Computed values

LuCa2O2N (I4/mmm, No. 139) | r2SCAN | theoretical density 6.12 g/cm³ | E_compound − E_competing phases 49 meV/atom | atomisation energy per atom 5.95 eV per atom
BePt2Mn (P4/mmm, No. 123) | r2SCAN | theoretical density 14.51 g/cm³ | E_compound − E_competing phases -2 meV/atom | atomisation energy per atom 5.38 eV per atom | density of states at the Fermi energy 0.16 per eV per atom
K2OsSnH6 (P3m1) | r2SCAN | theoretical density 2.67 g/cm³ | atomisation energy per atom 2.85 eV per atom
Sn4Pb3Rh3 (Im-3m, No. 229) | r2SCAN | theoretical density 10.55 g/cm³ | atomisation energy per atom 4.05 eV per atom | density of states at the Fermi energy 0.428 per eV per atom
YCN2I (P2_1/m, No. 11) | r²SCAN+rVV10 | theoretical density 4.44 g/cm³ | E_compound − E_competing phases 75 meV/atom | atomisation energy per atom 5.69 eV per atom
RhSrAs (P2_13, No. 198) | r²SCAN+rVV10 | theoretical density 6.42 g/cm³ | E_compound − E_competing phases -30 meV/atom | atomisation energy per atom 4.60 eV per atom | density of states at the Fermi energy 0.22 per eV per atom
Zn4P6ON12 (I-43m, No. 217) | r2SCAN | theoretical density 4.06 g/cm³ | E_compound − E_competing phases -15 meV/atom | atomisation energy per atom 4.45 eV per atom
RbLiO (Pnma) | r2SCAN | theoretical density 3.56 g/cm³ | E_compound − E_competing phases 0 meV/atom | atomisation energy per atom 3.24 eV per atom
GdPdSb2 (P4/nmm) | r2SCAN | theoretical density 8.82 g/cm³ | E_compound − E_competing phases 50 meV/atom | atomisation energy per atom 4.17 eV per atom | density of states at the Fermi energy 0.54 per eV per atom
double perovskite ScKRb2F6 (Fm-3m, No. 225) | PBE | theoretical density 3.17 g/cm³ | E_compound − E_competing phases 11 meV/atom | atomisation energy per atom 4.65 eV per atom
AgAlI4 (I-4) | r²SCAN+rVV10 | theoretical density 4.63 g/cm³ | E_compound − E_competing phases -33 meV/atom | atomisation energy per atom 2.73 eV per atom
MnPdGe (P-62m) | r2SCAN | theoretical density 8.42 g/cm³ | E_compound − E_competing phases -23 meV/atom | atomisation energy per atom 4.14 eV per atom | density of states at the Fermi energy 0.41 per eV per atom
Ra2Cs2SbBr3 (R-3m, No. 166) | r²SCAN+rVV10 | theoretical density 4.84 g/cm³ | E_compound − E_competing phases 30 meV/atom | atomisation energy per atom 3.36 eV per atom
Mn2NaO4 (Imma, No. 74) | r2SCAN | theoretical density 4.24 g/cm³ | E_compound − E_competing phases 65 meV/atom | atomisation energy per atom 4.72 eV per atom
NbO4Cl (Cc, No. 9) | r²SCAN+rVV10 | theoretical density 3.74 g/cm³ | E_compound − E_competing phases 224 meV/atom | atomisation energy per atom 4.78 eV per atom
wurtzite InSb (P63mc) | r2SCAN | theoretical density 5.58 g/cm³ | E_compound − E_competing phases 10 meV/atom | density of states at the Fermi energy 0.00 per eV per atom [experiment: InSb (F-43m): density = 5.8 g/cm³]
AlZnPt2 (Fm-3m, No. 225) | r2SCAN | theoretical density 14.05 g/cm³ | E_compound − E_competing phases 63 meV/atom | atomisation energy per atom 4.91 eV per atom | density of states at the Fermi energy 0.38 per eV per atom
GaTlCs2Cl6 (Fm-3m, No. 225) | r²SCAN+rVV10 | theoretical density 4.08 g/cm³ | E_compound − E_competing phases 31 meV/atom | atomisation energy per atom 3.27 eV per atom
OsZn2H6 (Fm-3m) | r2SCAN | theoretical density 7.88 g/cm³ | E_compound − E_competing phases 64 meV/atom | atomisation energy per atom 2.74 eV per atom
NbFe2LiO6 (R-3, No. 148) | r²SCAN+U | theoretical density 4.49 g/cm³
V3Sr4O10 (I4/mmm, No. 139) | r2SCAN | theoretical density 5.37 g/cm³ | atomisation energy per atom 5.96 eV per atom
TcW2AsSe5 (Cm, No. 8) | optB86b-vdW | theoretical density 8.53 g/cm³ | E_compound − E_competing phases 53 meV/atom
Ru3NiLi2Si2 (R-3m, No. 166) | r2SCAN | theoretical density 7.56 g/cm³ | atomisation energy per atom 4.81 eV per atom | density of states at the Fermi energy 0.637 per eV per atom
WRe (Pm-3m) | PBEsol | theoretical density 20.27 g/cm³ | ⟨d_NN⟩ 2.700 angstrom | cell parameter a 3.118 angstrom | mean distance between the rhenium site and the 8 closest atoms 2.700 angstrom